Simulation summary

Within PBEsol, Ni substituting for Cu in NbCo2Cu (Fm-3m) (1 in 8) is found to have a substitution energy of 0.03 eV.
Within PET-OMat-S (machine-learned potential), C substituting for As (site 2 of 2) in InGa2P2As (P3m1) (1 in 6) is found to have a substitution energy of 2.66 eV.
Within rev-vdW-DF2, Au substituting for Nb in C15 NbCr2 (Fd-3m) (1 in 8) (remark: doubtful: it includes the strain energy of another functional's geometry) is found to have a substitution energy of 0.38 eV.
Within AM05, a Zn-on-Bi substitution in kusachiite (Bi₂CuO₄) (1 out of 8) (remark: not the ground state; doubtful: it includes the strain energy of another functional's geometry) is found to have a substitution energy of 0.34 eV.
Within LDA, a Zr-on-Al substitution in chalcopyrite AgAlSe₂ (1 out of 10) (remark: doubtful: it includes the strain energy of another functional's geometry) is found to have a substitution energy of 0.56 eV.
A Sc-on-Hf substitution (4-fold site) in HfZrS₃Te (P2/m) (1 out of 4) was studied in PET-OMat-S+D3(BJ) (machine-learned potential), where its substitution energy equals -0.09 eV.
A Cd-on-Cu substitution (site 5 of 5) in Ag-Cu compound AgCu₇ (P2/m) (1 out of 28) was studied in r2SCAN, where its substitution energy equals 0.24 eV.
A Ga-on-Al substitution (next to 9 Al and 3 Cu) in Ag-Cu-Al compound Ag₃Cu₂Al₃ (R3m) (1 out of 12) was studied in SevenNet-0 (machine-learned potential), where its substitution energy equals 0.27 eV.
Within r2SCAN, an Y-on-Ba substitution (9-fold site) in barium vanadium oxide (Ba₅V₅O₁₄) (P3̄m1) (1 out of 5) (remark: doubtful) is found to have a substitution energy of 0.57 eV.
Within HSE06, a Sb-on-Mn substitution in G-phase MnAl₁₂ (1 out of 4) is found to have a substitution energy of 2.78 eV.
Within PBEsol, a Pb-on-vanadium substitution in V-Co compound V₃Co (Pm3̄n) (1 out of 24) is found to have a substitution energy of 2.26 eV.
A S-on-Te substitution (site 1 of 4) in Cd₆HgSe₃Te₄ (Imm2) (1 out of 8) was studied in HSE06 (remark: doubtful: it includes the strain energy of another functional's geometry), where its substitution energy equals -0.25 eV.